Simulation summary

* Sc2TiNiIr2Al3 (space group #38): DFT (r2SCAN) C44 66.0 GPa, C55 87.8 GPa, C66 96.9 GPa
* R-3m LiPb(10-11) on Fm-3m ZrN(100): r²SCAN+rVV10 work of separation per unit area 1.27 J m⁻², minimum atom–atom distance between film and substrate 3.17 Å, work function difference (LiPb minus ZrN) 2.00 eV
* junitoite (CaZn2Si2O7·H2O): DFT (r2SCAN) electron density-of-states effective mass 0.45 mₑ, effective density of states in the conduction band at 300 K 7.6e+18 per cm³, E_CB2 − E_CB1 0.87 eV, effective hole mass 4.9 mₑ, hole density-of-states effective mass 5.9 mₑ, Nv at 300 K 3.6e+20 per cm³
* Bi3IrS6 (space group #11): r²SCAN+rVV10 energy above the hull (EAH) 79 meV/atom, cohesive energy 3.77 eV per atom, mass per unit volume 7.04 g cm⁻³, SOC-corrected formation energy -0.321 eV per atom
* NaInSb (space group #1), point defect Te_Sb (8-fold site), sublattice concentration 1/12: DFT (LDA) calculated gap between the highest occupied and lowest unoccupied levels 0.000 eV
* In0.125Al0.875As0.3125P0.6875/GaAs on GaAs(001): HSE06+SOC ΔEc (GaAs relative to In0.125Al0.875As0.3125P0.6875) 0.091 eV, ΔEv (In0.125Al0.875As0.3125P0.6875 relative to GaAs) -0.745 eV, calculated band gap of In0.125Al0.875As0.3125P0.6875 1.959 eV, calculated band gap of GaAs 1.304 eV
* FeIr2Ga (space group #225), under 6 GPa: v2-sregTM net magnetic moment μ 1.08 μ_B/atom
* Sn2Se3 (space group #167): r²SCAN+rVV10 5s-projected electron count per Sn site in the occupied bands 1.6, occupied Sn 5s band centre relative to EF -6.71 eV, 5p-projected electron count per Sn site in the occupied bands 1.9, 4p-projected electron count per Se site in the occupied bands 4.5, occupied Se 4p band centre relative to EF -2.91 eV
* Ni2Pd2Pt (space group #71): r²SCAN+SOC spin-only magnetisation 0.50 T
* ordered Ge0.4375Si0.5625 (space group #6), evaluated at temperature T = 300 K: DFT (r2SCAN) single-grain lattice thermal conductivity κl (a axis, 100 nm grain) 5.2 W/mK, single-grain lattice thermal conductivity κl (b axis, 100 nm grain) 16 W/mK, κL along c in a single 100 nm grain 5.3 W/mK
* Ca2TiWO6 (space group #14): hybrid DFT (HSE06) largest magnitude of the magnetisation integrated over one W-centred atomic sphere 0.80 Bohr magnetons, largest magnitude of the magnetisation integrated over one Ti-centred atomic sphere 0.10 Bohr magnetons
* ordered ZnTe0.75Se0.25 (space group #215), point defect Te_Se, growth conditions most conducive to defect formation: r²SCAN+rVV10 with HSE06 band edges (remark: Its formation energy is below zero at every Fermi level, so either the crystal takes up this defect in bulk, or a competing phase that would limit it isn't listed) defect formation energy with EF halfway between the VBM and CBM -0.12 eV
* DyAuAl (space group #62), (100) facet, outermost layer Dy, subsurface Al: DFT (r2SCAN) E_surf 1.45 J m⁻²
* ScMgSn3 (space group #57): DFT (r2SCAN) orbital-resolved DOS at EF for Sc 3d (eV⁻¹ per Sc atom) 0.65, orbital-resolved DOS at EF for Sn 5s (eV⁻¹ per Sn atom) 0.054, orbital-resolved DOS at EF for Sn 5p (eV⁻¹ per Sn atom) 0.42
* Sr3GeO5 (space group #130), evaluated at temperature T = 300 K: DFT (r2SCAN) median mean free path Λ of thermal energy carriers 9.6 nm, median vg of heat-carrying phonons 2.2 km s⁻¹, median τ of heat-carrying phonons 4.7 ps
* cubic potassium(100)/cubic PmPo(100) interface: r²SCAN+rVV10 work of separation per unit area 0.36 J m⁻², minimum atom–atom distance between film and substrate 3.40 Å, work function difference (K minus PmPo) -1.06 eV
* Y4Pd3 (space group R-3m): DFT (r2SCAN) width of the photon-energy range with hyperbolic dispersion 0.00 eV, mean interband ε″ (800–2500 nm) 37
* Co2NiIr3 (space group #189), double counting: fixed, bands: pbesol, kelvin: 600: PBEsol+DMFT at 600 K with a fixed double counting, paramagnetic DMFT bandgap Eg in the PM phase 0.0 eV, ratio of the DMFT effective mass to the band mass 1.76, γ per formula unit (DMFT) 36.2 mJ/(mol K²), DMFT long-time local moment along one axis in the paramagnetic state, maximum over sites 0.80 Bohr magnetons, largest equal-time local moment ⟨m_z²⟩^(1/2) from dynamical mean-field theory (DMFT) 1.67 Bohr magnetons
* Sr2ZnSb2 (space group #72): r²SCAN+rVV10 shifted to the HSE06 gap calculated absorption edge offset above Eg 0.71 eV, photon energy hν at the 10 per micron onset of direct absorption 2.05 eV, α_dir(589 nm) 12 per μm, η_max of an ideal 0.5 μm thick solar cell (direct transitions only) 6.6 %
* TiAs (space group #194): DFT (r2SCAN) G-modulus 79 GPa, elastic modulus 197 GPa
* NbMo4SSe9, point defect Nb_Mo^{0} (next to 6 Se) in a sheet, 30-atom supercell: DFT (r2SCAN) density of states within about 0.4 eV of the Fermi energy 0.450 states/eV per atom
* Sr2CuIn7 (space group #115): DFT (r2SCAN) unscreened Drude plasma energy 4.35 eV, smallest principal value of unscreened ħω_p 2.14 eV, energy of the lowest plasmon mode 11.06 eV, plasmonic quality factor −ε1/ε2 at 633 nm 0.21, solar absorptance of an opaque sample 38 %, light transmittance τv of a 10 nm layer 19 %
* La2Pt2Zn (space group #71): DFT (r2SCAN) lowest zone-centre optic mode frequency (negative when imaginary) 71.47 cm^-1
* Tm2SiO5 (space group P21/c), at 600 K: DFT (r2SCAN) 50% thermal conductivity accumulation frequency 52 cm^-1, 90% thermal conductivity accumulation frequency 257 cm^-1
* Ti(SO4)2 (space group C2/m): r²SCAN+rVV10 calculated bandgap 2.53 eV
* MgCdZn3Te5 (space group #44), (100) facet, film 6.6 angstroms in thickness: DFT (r2SCAN) surface electron affinity (EA) 3.54 eV
* Sr2Rh4AuSn3 (space group #115): DFT (r2SCAN) calculated bandgap 0.00 eV
* La3NAs2 (space group #71): hybrid DFT (HSE06) calculated bandgap 0.00 eV
* AgB (space group #139): SevenNet-l3i5 (machine-learned potential) mean atomic volume 14.7 Å³ per atom
* Cu2ZnGeTe2S2 (space group #5), holes in the valence band: HSE06+SOC maximum PF/τ at 300 K with a Seebeck coefficient of at least 100 μV/K in magnitude 8.4 ×10¹⁰ W/(m K² s)
* Al3AsP2 (space group Cc): MACE-MPA-0 (machine-learned potential) isotropic aggregate VP 7.324 km s⁻¹, transverse wave speed cT in a polycrystalline solid 3.893 km s⁻¹, elastic-constant Debye temperature TD 465.8 K
* La6Sn2ON (space group #225), 119Sn nuclear gamma resonance (NGR) spectrum: r²SCAN+rVV10 isomeric shift of Sn referred to CaSnO3 or SnO2 1.76 mm/s, Sn Mössbauer ΔEQ 0.00 mm/s